First-principles data

tetragonal Pd₅Mg₂Y (space group I4/mmm)
functional: r²SCAN
superconducting critical temperature T_c at μ* = 0.10: 0.00 K
superconducting critical temperature T_c at μ* = 0.16: 0.00 K